Calculated properties

Q: What does SOGGA11 give for MgZrS2 in P63/mmc?
A: The volume of the unit cell (8 atoms) is 141.0 Å³ and the volume per atom is 17.63 Å³.